Computed values

CuAgHgSnTe4 (No. 82), biaxially strained by +2.25% in the (001) plane | SevenNet-0 (machine-learned potential) | volume per atom: 33.5 Å^3/atom
W2Ni3P (No. 166) | DFT-r2SCAN | calculated density: 13.45 g/cm3 | cohesion energy: 5.79 eV per atom | total DOS at the Fermi energy: 0.65 per eV per atom
RbSrBiCl6 (No. 163) | r2SCAN+rVV10 | electron mass m* in the basal (ab) plane: 4.7 mₑ | m_e*[001]: 13 mₑ
F-43m ZnTe(110) on Pnma SrZnO2(001), fit 2 | r2SCAN+rVV10 | ideal work of separation: 1.19 J m-2 | minimum distance across the interface d_min: 1.97 Å | interfacial dipole energy: 1.26 eV
stillwellite-type BaBPO5, O_{i} | r2SCAN with HSE06 band edges | number of unpaired spins in charge state +1: 1 | number of unpaired spins in charge state 0: 0.00 | number of unpaired spins in charge state -2: 0.00
La3PTe2 (C2/m) | r2SCAN+rVV10 | nearest-neighbour bond length d(La–P): 2.99 Å | nearest-neighbour bond length d(La–Te): 3.17 Å
Pb3CdSe4 (C2/m) | DFT-HSE06 | calculated density: 7.853 g/cm3 | average nearest-neighbor distance ⟨d_NN⟩: 2.941 Å | unit-cell parameter a: 14.17 Å | cell length b: 4.278 Å | c-axis lattice parameter: 7.440 Å | conventional-cell β: 100.1 deg
PaPdSi (P3m1) | DFT-r2SCAN | imaginary dielectric function ε_2 (interband only) at 3 eV: 13 | imaginary dielectric function ε_2 (interband only) at 5 eV: 13
NbSiSb (No. 129), positive charge carriers (holes) | HSE06 + SOC | Seebeck coefficient at 600 K and a carrier concentration of 1e+18 cm⁻³: -12 μV/K | Seebeck coefficient at 600 K and a carrier concentration of 1e+19 cm⁻³: -12 μV/K | Seebeck coefficient at 600 K and a carrier concentration of 1e+20 cm⁻³: -11 μV/K | Seebeck coefficient at 600 K and a carrier concentration of 1e+21 cm⁻³: 1 μV/K
Cs3Mn2H9 (No. 194) | DFT-r2SCAN | incompressibility: 13 GPa
Ca4MgSn3 (No. 140) | DFT-r2SCAN | intraband plasma frequency: 2.52 eV | rms electron group velocity at E_F: 2.78 ×10⁵ m/s | resistivity–mean free path product (ρλ): 29.2 ×10⁻¹⁶ Ω m² | smallest intraband plasma frequency: 1.98 eV | maximum plasma frequency: 3.35 eV | resistivity scaling figure of merit ρλ for the best axis: 22.9 ×10⁻¹⁶ Ω m²
Ni5B16 (No. 51) | DFT-r2SCAN | ρλ product along the least favorable axis: 37.0 ×10⁻¹⁶ Ω m²